Computed values

1. ZrNi<sub>2</sub>Al<sub>5</sub> (I4/mmm, No. 139): DFT (r2SCAN) principal component of the electric field gradient at the zirconium site -1.55 ×10²¹ V/m², electric field gradient asymmetry η at the zirconium nucleus 0.00, abs(C<sub>Q</sub>) for Zr 6.60 MHz, highest NQR transition frequency for Zr 1.98 MHz, principal component of the electric field gradient at the nickel site -1.36 ×10²¹ V/m², electric field gradient asymmetry η at the nickel nucleus 0.00
2. Tl<sub>2</sub>Ra<sub>2</sub>Ca<sub>3</sub>Cu<sub>4</sub>O<sub>12</sub> (I4/mmm, No. 139): r²SCAN+U principal component of the electric field gradient at the thallium site -74.1 ×10²¹ V/m², electric field gradient asymmetry η at the thallium nucleus 0.00, principal component of the electric field gradient at the radium site -7.60 ×10²¹ V/m², electric field gradient asymmetry η at the radium nucleus 0.00
3. Sc<sub>5</sub>AgAl<sub>4</sub> (P4/mmm, No. 123): DFT (r2SCAN) principal component of the electric field gradient at the silver site -1.18 ×10²¹ V/m², electric field gradient asymmetry η at the silver nucleus 0.00
4. BaLa<sub>2</sub>H<sub>8</sub> (Immm, No. 71): DFT (r2SCAN) principal component of the electric field gradient at the barium site -4.37 ×10²¹ V/m², electric field gradient asymmetry η at the barium nucleus 0.82, abs(C<sub>Q</sub>) for Ba 24.9 MHz, highest NQR transition frequency for Ba 13.8 MHz, principal component of the electric field gradient at the lanthanum site -5.73 ×10²¹ V/m², electric field gradient asymmetry η at the lanthanum nucleus 0.09